First-principles data

* PdTeSe [No. 14]: HSE density of states within about 0.4 eV of the Fermi energy 0.403 states/eV per atom
* TaHf2Mg3N6 [No. 12], neutral point defect V_Hf, 36 atoms per supercell: SOGGA density of states within about 0.4 eV of the Fermi energy 0.277 states/eV per atom
* InMoHf2 [No. 65]: AM05 density of states within about 0.4 eV of the Fermi energy 0.576 states/eV per atom
* CZTS [No. 40]: MS-B86bl density of states within about 0.4 eV of the Fermi energy 0.288 states/eV per atom
* GaPdSc [No. 62]: WC+SOC density of states within about 0.4 eV of the Fermi energy 0.543 states/eV per atom
* SnGe3 [No. 166], neutral point defect Ge_Sn, 32 atoms per supercell: AM05 density of states within about 0.4 eV of the Fermi energy 0.068 states/eV per atom
* Y2ZnAl [P4/mmm], neutral Y-on-Al antisite, 32-atom cell: HSE12s density of states within about 0.4 eV of the Fermi energy 0.643 states/eV per atom
* Sr2ZnGa3Al4 [P-4m2], neutral Sr vacancy, 40-atom cell: r²SCAN density of states within about 0.4 eV of the Fermi energy 0.271 states/eV per atom
* diniobium carbide [No. 164]: MS0 density of states within about 0.4 eV of the Fermi energy 0.422 states/eV per atom
* Mo3TiTe8 [No. 8], point defect I_Te (site 1 of 4), substitution level 1/16: LDA density of states within about 0.4 eV of the Fermi energy 0.393 states/eV per atom
* W2Ta2S3Se5 [No. 156]: r2SCAN+rVV10 density of states within about 0.4 eV of the Fermi energy 0.329 states/eV per atom
* Sn6AuCo [No. 148], point defect Al_Co, substitution level 1/4: r2SCAN-L density of states within about 0.4 eV of the Fermi energy 0.472 states/eV per atom
* Pt6MoMg [No. 123]: AM05 density of states within about 0.4 eV of the Fermi energy 0.698 states/eV per atom
* SnNiRe [No. 215], under 5 GPa: GGA-PBEsol density of states within about 0.4 eV of the Fermi energy 0.978 states/eV per atom, spin polarisation in the vicinity of the Fermi level 0.51 %, maximum atom-resolved spin moment 0.107 μB
* SnZn3Sr2Ge4 [No. 115], neutral point defect Zn_Ge (site 1 of 3), 30 atoms per supercell: r²SCAN density of states within about 0.4 eV of the Fermi energy 0.255 states/eV per atom
* Fe4SbAs [No. 74]: HSE density of states within about 0.4 eV of the Fermi energy 0.333 states/eV per atom, spin polarisation in the vicinity of the Fermi level -24.19 %, maximum atom-resolved spin moment 3.239 μB, alloy formation enthalpy from the P4/nmm parent compounds Fe2As and Fe2Sb 31.27 meV/atom